Within G0W0 with the Bethe-Salpeter equation (from r2SCAN), orthorhombic CaHfO3 in Pnma is found to have a theoretical G0W0+BSE optical gap of 6.38 eV, a lowest direct excitonic transition energy from G₀W₀ and the Bethe–Salpeter equation of 6.38 eV and a theoretical Eb of the optical-gap exciton of 0.51 eV.

As measured, GeO2 (P42/mnm) has a band gap of 4.68 eV (rutile). Within G0W0 with the Bethe-Salpeter equation (from r2SCAN), rutile germania in #136 is found to have a theoretical G0W0+BSE optical gap of 4.28 eV, a lowest direct excitonic transition energy from G₀W₀ and the Bethe–Salpeter equation of 4.28 eV and a theoretical Eb of the optical-gap exciton of 0.22 eV.